DFT results

A (101̄0)-oriented surface of hexagonal Co₅Mo in P6̄2m, hexagonal (film 15.1 angstroms in thickness) was studied in PBEsol, where its E_vac − E_F equals 4.6 eV.

A (001)-oriented surface of monoclinic Bi₄Pt₂Rh in C2/m, monoclinic (film 12.1 angstroms in thickness) was studied in PBEsol, where its E_vac − E_F equals 4.3 eV.

A (101̄0)-oriented surface of hexagonal TaTi₂Zn₆ in P6/mmm, hexagonal (film 12.6 angstroms in thickness) was studied in r2SCAN+SOC, where its E_vac − E_F equals 4.7 eV.

The (110) surface of HfNb2Mo in Immm was studied in r²SCAN, where its E_vac − E_F equals 3.9 eV.

A (105)-oriented surface of tetragonal Ba₃Gd₂O₇ in I4/mmm, tetragonal (outermost layer half a layer of Ba, subsurface 5 O) was studied in r²SCAN, where its E_vac − E_F equals 4.5 eV.

Within r²SCAN, a (100)-oriented surface of tetragonal Ge₃PtSr in I4mm, tetragonal (film 6.7 angstroms in thickness) is found to have an E_vac − E_F of 3.9 eV.

A (101̄1)-oriented surface of NiAs-type AsTi (outermost layer Ti, subsurface As) was studied in r²SCAN, where its E_vac − E_F equals 3.1 eV.

Within r²SCAN, the (110) surface of Ni2RhIn3 in Cmmm (no spin) is found to have an E_vac − E_F of 4.1 eV.

A (110)-oriented surface of tetragonal Ru₃Ti₄W in P4/mmm, tetragonal (film 6.5 angstroms in thickness) was studied in r2SCAN+rVV10, where its E_vac − E_F equals 4.7 eV.

A (021)-oriented surface of orthorhombic NbNiSi in Cmcm, orthorhombic was studied in r²SCAN, where its E_vac − E_F equals 4.1 eV.

The (001) surface of Zr6Pb2O in P4/mnc (ending in Zr2Pb2 over Zr4O) was studied in r²SCAN, where its E_vac − E_F equals 3.7 eV.

Within r²SCAN, a (103)-oriented surface of orthorhombic IrMnZr in Imma, orthorhombic is found to have an E_vac − E_F of 4.1 eV.

The (104) surface of Zr3TiZn4 in P4/mmm was studied in r²SCAN, where its E_vac − E_F equals 4.2 eV.

Within r²SCAN, a (001)-oriented surface of tetragonal Ta₃W in P4/mmm, tetragonal (outermost layer TaW, subsurface 2 Ta) is found to have an E_vac − E_F of 3.9 eV.

A (001)-oriented surface of tetragonal Cd₃Ti₄ in I4/mmm, tetragonal was studied in r²SCAN, where its E_vac − E_F equals 4.2 eV.

Within r²SCAN, a (100)-oriented surface of tetragonal Ga₃Mn in P4₂/mnm, tetragonal (outermost layer Mn, subsurface 2 Ga) is found to have an E_vac − E_F of 4.4 eV.

Within r²SCAN, a (110)-oriented surface of cubic Ag₃Ge₃P₆Sn₂ in I4̄3m, cubic (outermost layer Ag₂Sn₂P₂, subsurface 2 Ag) is found to have an E_vac − E_F of 4.8 eV.

Within r²SCAN, a (001)-oriented surface of orthorhombic GeNdSi in Imma, orthorhombic (outermost layer Ge, subsurface Nd) is found to have an E_vac − E_F of 4.5 eV.

A (001)-oriented surface of monoclinic La₄Ni₂Zn₃ in P2/m, monoclinic (outermost layer Zn, subsurface Zn) was studied in r²SCAN, where its E_vac − E_F equals 3.9 eV.

A (102)-oriented surface of tetragonal B₂Fe₄PW in I4/mcm, tetragonal was studied in r²SCAN, where its E_vac − E_F equals 4.5 eV.

The (20-1) surface of Pd5Se2 in C2/c was studied in r²SCAN, where its E_vac − E_F equals 5.1 eV.

A (110)-oriented surface of orthorhombic O₆Rh₃Y in Cmmm, orthorhombic (outermost layer 2 O, subsurface YRh) was studied in r²SCAN, where its E_vac − E_F equals 6.4 eV.

Within PBEsol, a (111)-oriented surface of B32 InLi is found to have an E_vac − E_F of 3.3 eV.

Within r²SCAN, a (001)-oriented surface of tetragonal IrSi₃Tb in I4mm, tetragonal (outermost layer Tb, subsurface Si) is found to have an E_vac − E_F of 3.4 eV.